Computed values

We ran PBEsol on substitutional Te on the I site (Te_I) in rhombohedral Cs₃RbBr₂I₂ [R-3m] (1 in 8) and found that its net spin magnetic moment per cell is 1 μ_B. We ran r²SCAN on HfSnS3 [Pnma] and found that its static dielectric constant κ is 19. We ran PBEsol on orthorhombic TiPt₂ [Cmmm] and found that its volume per atom is 15 Å³/atom. When Ni3P [P6322] is calculated with PBE, the formation enthalpy is -0.2 eV/atom. In the lab, Ni3P (I-4) shows a formation enthalpy of -50.2 kcal/mol (298 K).